Compound & Symmetry & Functional & Result \\
\hline
Mg2Zr2AgPdIn2 & P-4m2 & SevenNet-l3i5 (machine-learned potential) & unit cell volume (8 atoms) 162.6 Å³ \\
BaCa$_2$CuF$_8$ & P$\bar{1}$ & DFT-r2SCAN & unit cell volume 179.5 Å³; number of atoms in the cell 12 \\
Be3ZnO4 & Amm2 & DFT-PBE & unit-cell volume 138.3 Å³; number of formula units Z 2 \\
Cu3AsSe3S & Cm & DFT-r2SCAN & unit cell volume 328.6 Å³; number of formula units Z 2 \\
In$_2$AlN$_3$ & P6$_3$mc & HSEsol & unit-cell volume 161.5 Å³; number of formula units Z 2; volume per atom 13.46 Å³ \\
ScTa3C3 & I4132 & DFT-PBEsol & cell volume 701.7 Å³; number of formula units Z 8 \\
Nb$_3$Au & Pm$\bar{3}$n & HSEsol & unit cell volume 138.1 Å³; number of formula units Z 2 \\
Sr$_2$Mn$_4$PbGe$_3$ & Amm2 & SOGGA & conventional cell volume 381.1 Å³; number of formula units Z 2 \\
CsRbCl2 & P4/mmm & AM05 & volume of the conventional unit cell 134.7 Å³; number of formula units Z 1; volume per atom 33.67 Å³ \\
Na$_2$SnS$_3$ & Cc & DFT-r2SCAN & unit cell volume 643.2 Å³; number of atoms in the cell 24 \\
GdCd3 & P63/mmc & DFT-r2SCAN & conventional cell volume (Z = 2) 189.2 Å³ \\
WMoSi$_4$ & P2 & DFT-PBEsol & cell volume 238.5 Å³; number of formula units Z 3 \\